First-principles data

Within r2SCAN meta-GGA, Gd2NF3 in C2/m is found to have a net magnetic moment of 0.00 μB/formula unit.
Within TPSS, Rb2FeRuO6 in R3m (remark: another spin order may be lower) is found to have a net magnetic moment of 1.61 μB/formula unit.
Be2HgTe3 in #9 was studied in HSE06 hybrid DFT, where its net magnetic moment equals 0.00 μB/formula unit.
Within DFT (PBEsol), Al3Ir4Mg in #123 is found to have a net magnetic moment of 0.00 μB/formula unit.
B2Fe5Si in #140 was studied in r2SCAN-L, where its net magnetic moment equals 9.81 μB/formula unit.
BSnTi2 in #63 was studied in r2SCAN meta-GGA, where its net magnetic moment equals 0.00 μB/formula unit.
Within r2SCAN meta-GGA, B2FeV2 in #127 is found to have a net magnetic moment of 0.00 μB/formula unit.
BaO6RuSrTi in #131 was studied in HSE06 hybrid DFT (remark: doubtful; another spin order may be lower), where its net magnetic moment equals 2.0 μB/formula unit.